Computed values

When the Fe-Co-Pt-Ni compound FeCoPtNi (Pmmm) is calculated with LDA, the total spin moment is 5.33 μB per formula unit.
When La3CuO2S3 (Pnma) is calculated with r²SCAN, the total spin moment is 0.00 μB per formula unit.
When V(OH)2 (P-3m1) is calculated with r²SCAN+U+rVV10, the total spin moment is 0.00 μB per formula unit.
When Ca2CoO3 (Immm) is calculated with BEEF-vdW, the total spin moment is 1.31 μB per formula unit.